formula & space group & system & functional & result \\
\hline
HfAu$_8$Zn$_2$ & C2/m & - & r²SCAN & EFG V$_{zz}$ (Hf) 3.41 ×10²¹ V/m²; magnitude of C$_Q$(Hf) 278 MHz; maximum hafnium nuclear quadrupole resonance (NQR) frequency 59.5 MHz; EFG V$_{zz}$ (Zn) 1.80 ×10²¹ V/m²; quadrupole asymmetry parameter for zinc 0.08 \\
CuSe$_3$Br & Pmna & - & r2SCAN shifted to the HSE06 gap & real part of the refractive index for E ∥ a at 589 nm 3.20; n (E ∥ b, λ = 589 nm) 2.51; real part of the refractive index for E ∥ c at 589 nm 3.05 \\
Zn$_{0.8125}$Mg$_{0.1875}$Se/CdS$_{0.4375}$Se$_{0.5625}$ heterojunction, strained to InP (001) & - & - & HSE06 + SOC & barrier height for electrons going from Zn$_{0.8125}$Mg$_{0.1875}$Se to CdS$_{0.4375}$Se$_{0.5625}$ -0.768 eV; barrier height for holes going from Zn$_{0.8125}$Mg$_{0.1875}$Se to CdS$_{0.4375}$Se$_{0.5625}$ 0.104 eV; computed band gap of Zn$_{0.8125}$Mg$_{0.1875}$Se 2.27 eV; computed band gap of CdS$_{0.4375}$Se$_{0.5625}$ 1.60 eV \\
La$_3$IrZn & Fmmm & - & r²SCAN & width of the hyperbolic frequency range 0.00 eV; mean imaginary part of the interband dielectric function from 800 to 2500 nm 49 \\
BeB$_2$CN$_4$ & I-42m & temperature: 300 & Boltzmann equation in PET-MAD, on a structure that the potential relaxed and DFT didn't & coherence (tunnelling) conductivity normalised to total κ$_L$ at room temperature (BTE, MLIP force constants) 0.08 %; four-phonon scattering fraction for heat-carrying phonons at room temperature (BTE, MLIP) 1.0 %; phonon mean free path at 50% cumulative lattice thermal conductivity at room temperature (BTE, machine-learning potential) 293.4 nm; 300 K lattice thermal conductivity (LTC) along a from the Peierls–Boltzmann equation using a machine-learned potential 566.63 W/m-K; lattice thermal conductivity along the b axis at room temperature from the Boltzmann transport equation with a machine-learning potential 566.63 W/m-K; MLIP-based BTE lattice thermal conductivity along c at room temperature 524.62 W/m-K \\
Tm$_2$Pt & Pnma & - & r²SCAN & color coordinate L* 77; CIELAB a* -3; b* 5; chroma C* 6 \\
film of LaYO$_3$ (100) on CuBr (100) & - & - & r2SCAN+rVV10 & work of separation 0.729 J/m²; shortest distance across the interface 1.84 Å; potential step due to the interface dipole -1.44 eV \\
SrCaCoF$_6$ & P-31c & - & r2SCAN+U & magnetic moment at the Co site 2.65 μ_B \\